tetragonal YHfTiIr$_{2}$ (I$\bar{4}$m2) | DFT-r2SCAN | electrons per atom (filled shells, Y 4d) 1.8 | band centre from the Fermi level (filled shells, Y 4d) -2.39 eV | electrons per atom (filled shells, Hf 5d) 3.1 | band centre from the Fermi level (filled shells, Hf 5d) -2.61 eV | electrons per atom (filled shells, Ti 3d) 2.8 | band centre from the Fermi level (filled shells, Ti 3d) -2.03 eV
Ba7Al3N2 (P2/m) | DFT-r2SCAN | net moment 0.0 μB per atom